Simulation summary

When rhombohedral PdGe2Te2Se2 (space group R-3m, #166) is calculated with DFT-r2SCAN, the unit-cell volume (hexagonal axes, 21 atoms) is 530.7 Å³.

When NaNi2SnTe2 (space group P-6m2) is calculated with DFT-r2SCAN, the unit-cell volume (6 atoms) is 131.1 Å³ and the volume per atom is 21.85 Å³.

When cubic CuNi4Ta (space group F-43m, #216) is calculated with DFT-PBEsol, the unit-cell volume (24 atoms) is 279.2 Å³.

We ran PET-OMAD-S (machine-learned potential) on orthorhombic Co2N (space group Pnnm, #58) and found that its unit-cell volume is 52.76 Å³ and its number of atoms in the cell is 6.

When Cd4S2TeSe (space group P4mm) is calculated with DFT (LDA), the unit-cell volume is 184.6 Å³, the number of formula units Z is 1 and the volume per atom is 23.07 Å³.

We ran DFT-r2SCAN on monoclinic CdKGeF7 (space group C2, #5) and found that its unit-cell volume is 552.8 Å³ and its number of atoms in the cell is 40.

We ran DFT-r2SCAN on rhombohedral Ge2Si7C (space group R3m, #160) and found that its unit-cell volume (hexagonal axes) is 559.1 Å³, its number of formula units Z is 3 and its volume per atom is 18.64 Å³.

When triclinic Hf7CeO16 (space group P1, #1) is calculated with DFT-HSE06, the unit-cell volume is 274.8 Å³, the number of formula units Z is 1 and the volume per atom is 11.45 Å³.

When orthorhombic NbTaTiC3 (space group Imm2, #44) is calculated with MACE-MPA-0 (machine-learned potential), the unit-cell volume (Z = 2) is 130.9 Å³ and the volume per atom is 10.91 Å³.

We ran DFT-r2SCAN on BaCu2ZrS4 (space group Pc) and found that its unit-cell volume is 336.6 Å³ and its number of formula units Z is 2.

When orthorhombic BeRb2O2 (space group Ibam, #72) is calculated with DFT-r2SCAN, the unit-cell volume is 340.3 Å³ and the number of formula units Z is 4.

When orthorhombic RuNb3CN2 (space group Immm, #71) is calculated with HSE03, the unit-cell volume (Z = 2) is 161.7 Å³.

We ran DFT-PBEsol on CrGa2Sb2 (space group Ibam) and found that its unit-cell volume (20 atoms) is 401.3 Å³.

We ran PET-MAD-S 1.6 (machine-learned potential) on monoclinic ordered Sc0.6In0.4N (space group C2/m, #12) and found that its unit-cell volume (20 atoms) is 236.4 Å³ and its volume per atom is 11.82 Å³.

When monoclinic Sn3ZrS7Se (space group Pm, #6) is calculated with rVV10, the unit-cell volume is 288.4 Å³, the number of atoms in the cell is 12 and the volume per atom is 24.03 Å³.

When orthorhombic SnCd2Cs4Si (space group Amm2, #38) is calculated with LC-ωPBE+SOC, the unit-cell volume is 688.2 Å³ and the number of formula units Z is 2.

We ran DFT-r2SCAN on tetragonal W5Ta4 (space group I4/mmm, #139) and found that its unit-cell volume is 300.5 Å³ and its number of formula units Z is 2.

We ran PET-OMat-S (machine-learned potential) on rhombohedral Zn2PtCa (space group R3m, #160) and found that its unit-cell volume (hexagonal axes, Z = 3) is 253.1 Å³.

We ran r²SCAN+U on SrVF6 (space group P-1) and found that its unit-cell volume is 100.0 Å³ and its number of formula units Z is 1.

We ran r²SCAN+rVV10 on Ba2La2Sb2O (space group I4/mmm) and found that its unit-cell volume (14 atoms) is 452.1 Å³.

When tetragonal CuCo2Ti2 (space group P4/mbm, #127) is calculated with DFT-PBEsol, the unit-cell volume (Z = 2) is 127.4 Å³ and the volume per atom is 12.74 Å³.

When InGa2P2Sb (space group Imm2) is calculated with DFT-PBE, the unit-cell volume (12 atoms) is 306.7 Å³.

When monoclinic NbSBr2 (space group C2, #5) is calculated with HSE06+D3, the unit-cell volume (Z = 4) is 429.3 Å³ and the volume per atom is 26.83 Å³.

When Fe3Ni (space group Cmmm) is calculated with DFT-r2SCAN, the unit-cell volume is 91.92 Å³ and the number of atoms in the cell is 8.